With r2SCAN, we obtain for Zr₃N₂ (No. 62) a unit cell volume of 292.6 Å³ and a number of formula units Z of 4.
Calculations on VWSi₂ (No. 47) with PET-MAD-S 1.6 (machine-learned potential) yield a volume of the unit cell (4 atoms) of 53.49 Å³.
Calculations on cubic Pb₂ScNbO₆ (No. 225) with HSE06 yield a unit-cell volume (Z = 4) of 535.1 Å³.
Calculations on Tl₂MnPdBr₆ (No. 12) with r²SCAN+U+rVV10 yield a cell volume V (Z = 2) of 566.6 Å³.
Calculations on Ga₃AlN₄ (No. 6) with MACE-MPA-0 (machine-learned potential) yield a unit-cell volume of 91.53 Å³, a number of formula units Z of 1 and a volume per atom of 11.44 Å³.
With HSE06+D3, we obtain for Pt2BP7F24 (Pm) a cell volume V (34 atoms) of 569.2 Å³ and a volume per atom of 16.74 Å³.
Calculations on CaLaS₂ (No. 123) with r2SCAN yield a unit cell volume (Z = 1) of 97.97 Å³ and a volume per atom of 24.49 Å³.
Calculations on HfPdCuAl (No. 216) with r2SCAN yield a unit cell volume of 248.3 Å³ and a number of formula units Z of 4.
With r2SCAN, we obtain for Ba4Sr2Y3Sb3O18 (P1) a conventional cell volume (30 atoms) of 441.3 Å³ and a volume per atom of 14.71 Å³.
With r2SCAN, we obtain for TiNiAl₂ (No. 63) a unit cell volume (16 atoms) of 229.2 Å³ and a volume per atom of 14.32 Å³.
Calculations on C₃H₄I₂O₂ (No. 14) with r²SCAN+D3(BJ) yield a volume of the unit cell of 716.4 Å³ and a number of formula units Z of 4.
Calculations on SrCa₂TeO₆ (No. 14) with r2SCAN yield a volume of the conventional unit cell (20 atoms) of 277.2 Å³.